W2SiP (No. 99) by PET-OMAD-S (machine-learned potential) => unit cell volume 55.12 Å³, number of atoms in the cell 4, volume per atom 13.78 Å³
TbZrNi2Bi2 (No. 115) by r2SCAN meta-GGA => unit cell volume 127.4 Å³, number of formula units Z 1, volume per atom 21.23 Å³
Ga4TeSeS2 (No. 156) by optB88-vdW => unit cell volume 205.3 Å³, number of formula units Z 1
cation-ordered wurtzite Zn3WN4 by r2SCAN meta-GGA => unit cell volume (Z = 2) 194.9 Å³
InAl7N5As3 (Pm) by DFT-LDA => unit cell volume 232.8 Å³, number of formula units Z 1
Rb2CuC3 (No. 160) by HSE06 hybrid DFT => unit cell volume (hexagonal axes) 1033 Å³, number of atoms in the cell 36
ZrVPd2Si4 (Pmmm) by r2SCAN meta-GGA => unit cell volume (8 atoms) 115.8 Å³, volume per atom 14.47 Å³
KAu2P3 (C2/c) by r2SCAN+rVV10 => unit cell volume 515.3 Å³, number of formula units Z 4
Nb2AlN3 (C2/m) by GGA-PBEsol => unit cell volume (Z = 4) 235.1 Å³
Ir3Zn4 (No. 166) by HSE06 hybrid DFT => unit cell volume (hexagonal axes, 21 atoms) 313.9 Å³
CaTiIr2Ge (No. 119) by revTPSS => unit cell volume 182.7 Å³, number of formula units Z 2
Y4BiS2 (Cmcm) by r2SCAN meta-GGA => unit cell volume (28 atoms) 707.0 Å³
NiCuIn2 (No. 187) by r2SCAN meta-GGA => unit cell volume (Z = 1) 67.29 Å³
Hf6CN5 (C2/m) by r2SCAN meta-GGA => unit cell volume (24 atoms) 282.0 Å³, volume per atom 11.75 Å³
Cd3Hg2SeTe4 (No. 119) by CAM-B3LYP => unit cell volume 684.3 Å³, number of formula units Z 2
AgIn2AlF6 (No. 225) by DFT-LDA => unit cell volume 570.4 Å³, number of formula units Z 4, volume per atom 14.26 Å³
MgCu2 (Fd-3m) by r2SCAN meta-GGA => unit cell volume 337.1 Å³, number of formula units Z 8
NaO4Re (No. 88) by GGA-PBE => unit cell volume (Z = 4) 359.5 Å³, volume per atom 14.98 Å³
shandite Co3InSnS2 by r2SCAN meta-GGA => unit cell volume (hexagonal axes) 323.2 Å³, number of atoms in the cell 21, volume per atom 15.39 Å³
PbSc2ZrO6 (No. 14) by GGA-PBEsol => unit cell volume 292.4 Å³, number of atoms in the cell 20
Fe3In (No. 221) by GGA-PBE => unit cell volume 55.33 Å³, number of atoms in the cell 4, volume per atom 13.83 Å³
V4TiC4 (No. 87) by HSEsol+SOC => unit cell volume (18 atoms) 174.6 Å³
ScRhPtZn (No. 216) by r2SCAN meta-GGA => unit cell volume 244.1 Å³, number of atoms in the cell 16
KBe4AsSe3 (Amm2) by r2SCAN meta-GGA => unit cell volume 395.1 Å³, number of atoms in the cell 18